DFT results

With PBEsol+DMFT, we obtain for In3Co3Ni2 [P-62m, No. 189] an electronic heat capacity coefficient γ of 160.48 mJ/(mol K²).